- non-crystalline Si0.77Al0.13La0.1O1.89: r2SCAN+rVV10 (remark: a learned potential made the glass; the cells have voids) harmonic heat capacity (100 K) 0.237 J/(g K), harmonic heat capacity (150 K) 0.367 J/(g K), harmonic heat capacity (200 K) 0.476 J/(g K), harmonic heat capacity (250 K) 0.566 J/(g K), harmonic heat capacity (300 K) 0.641 J/(g K), harmonic heat capacity (400 K) 0.754 J/(g K)
- B2 TbMg (100) on monoclinic In2Ge2O7 (110): r2SCAN+rVV10 shortest distance across 2.05 Å, interface dipole -1.78 eV
- Bi3InO7 (space group C2221), electrons: r2SCAN with spin–orbit coupling (remark: The undoped crystal's own electrons and holes change the coefficient by 10 μV/K or more up to 10¹⁹ per cm³ at 300 K, up to 10²⁰ at 600 K and up to 10²¹ at 900 K, and the second set's often at heavier doping and lower temperature too. Those values hang on the gap, and on giving electrons and holes the same relaxation time. r2SCAN usually makes a gap too narrow. HSE06 gives these bands a gap of 0.39 eV) highest power factor over relaxation time (300 K) 22 ×10¹⁰ W/(m K² s), highest power factor over relaxation time (600 K) 26 ×10¹⁰ W/(m K² s), highest power factor over relaxation time (900 K) 16 ×10¹⁰ W/(m K² s)
- SnNbO4 (space group Cm): DFT-r2SCAN elastic constant (C46) -4.6 GPa
- HgIn4As4Se (space group R3m), F_Se, growth conditions giving the lowest defect formation energy: r2SCAN+rVV10 with HSE06 band edges formation energy with Fermi level in mid gap 0.76 eV
- YGeF7 (space group P2_1/c), evaluated at temperature T = 600 K: DFT-r2SCAN frequency below which heat is carried (50%) 53 cm-1, frequency below which heat is carried (90%) 197 cm-1
- UCoGe (space group P6_3/mmc): DFT-r2SCAN formation energy -0.4 eV/atom
- Ca2IrAuN (space group P4/mmm): DFT-r2SCAN absorption of a small sphere in water (400 to 700 nm) 24 μm²/μm³, absorption of a small sphere in water (700 to 1350 nm) 4.9 μm²/μm³
- RbSn2Cl5 (space group I4/mcm), conduction electrons: HSE06 with spin–orbit coupling highest power factor over relaxation time (with a coefficient of at least 100 microvolt per K, 300 K) 7.6 ×10¹⁰ W/(m K² s)
- cubic Co2MnSi (110) on tetragonal BaTiO3 (110): r2SCAN+rVV10 shortest distance across 1.87 Å, interface dipole 1.05 eV
- Ca2ThHf6O16 (space group R-3), neutral O vacancy, O-rich: DFT-r2SCAN formation energy 6.1 eV
- CaHf2P3 (space group P-3m1): DFT-r2SCAN elastic constant (C11) 204 GPa, elastic constant (C12) 51.8 GPa, elastic constant (C13) 64.3 GPa, elastic constant (C33) 184 GPa, elastic constant (C44) 87.2 GPa, elastic constant (C14) 27.5 GPa
- LiCuPdCl6 (space group P42nm): DFT-HSE06 theoretical band gap 1.5 eV
- Pd3Si (space group Pnma): vdW-DF3-opt2 volume 15 Å³/atom
- FeTa2S5 (space group Cmcm): r2SCAN+rVV10 mean Bader basin volume (Fe) 11.2 Å³, mean Bader basin volume (Ta) 12.0 Å³, mean Bader basin volume (S) 24.5 Å³
- Sr4Ga3 (space group P-3): DFT-r2SCAN formation energy -0.4 eV/atom
- Hf2Nb2N3 (space group I4/mmm): MACE-MPA-0 (machine-learned potential) bulk modulus 257 GPa
- KCaPuCl6 (space group P-31c): r2SCAN+rVV10 energy above hull 48 meV/atom, cohesive energy 4.17 eV/atom, density 3.17 g/cm³, formation energy with spin-orbit coupling -2.528 eV/atom
- Hf2WAu (space group P4/mmm): DFT-r2SCAN wavelength (dip in reflectance) 580 nm, reflectance (dip in reflectance) 44 %
- AgZnGa6 (space group C2/m): DFT-r2SCAN states at the Fermi level 0.31 per eV per atom
- K2YCrSe4 (space group P2/m): r2SCAN+rVV10 volume 26 Å³/atom
- RuRhAl2 (space group P4/mmm): DFT-r2SCAN mean Bader basin volume (Ru) 21.8 Å³, mean Bader basin volume (Rh) 21.2 Å³, mean Bader basin volume (Al) 4.9 Å³
- Rb2(OH)Br (space group P2_1/m), V_Rb, at (0.21, 0.25, 0.38) on a 2e lattice site: r2SCAN+rVV10 with HSE06 band edges (remark: further charges may be stable) emission width at 300 K (electron capture at charge 0) 0.64 eV
- LiMg6ScO8 (space group P4/mmm): DFT-r2SCAN energy above hull 23 meV/atom, cohesive energy 5.43 eV/atom, density 3.59 g/cm³